## Li(110)/BeSe(110) interface
r2SCAN+rVV10 results
remark: this method failed a lab check: work of separation
work of separation per unit area: 0.787 J/m2

## VRh3(111)/Pd13Te3(111) interface
r2SCAN+rVV10 results
work of separation per unit area: 3.34 J/m2
minimum interfacial distance: 2.56 angstrom
contact potential across the interface: 0.61 eV

## Ba3In2O6(001)/ZnTe(100) interface
r2SCAN+rVV10 results
work of separation per unit area: 0.896 J/m2
minimum interfacial distance: 1.91 angstrom
interface dipole: -1.99 eV

## NiMnSb(110)/RbH(100) interface, fit 3
r2SCAN+rVV10 results
remark: this method failed a lab check: work of separation
work of separation per unit area: 0.713 J/m2

## Sn(101)/Au(100) interface, fit 3
r2SCAN+rVV10 results
work of separation per unit area: 1.83 J/m2
minimum interfacial distance: 2.68 angstrom
contact potential across the interface: -0.748 eV

## SnS2(0001)/Ba5Ta4O15(0001) interface
r2SCAN+rVV10 results
work of separation per unit area: 0.279 J/m2
minimum interfacial distance: 3.27 angstrom
interface dipole: 0.458 eV

## ZnSnAs2(110)/InP(110) interface
r2SCAN+rVV10 results
work of separation per unit interface area: 1.63 J/m2
minimum distance across the interface: 2.34 angstrom
interface dipole: 0.05 eV

## Fm-3m Au(100) on Ibam SiSe2(110)
r2SCAN+rVV10 results
remark: this method failed a lab check: work of separation
work of separation per unit area: 0.414 J/m2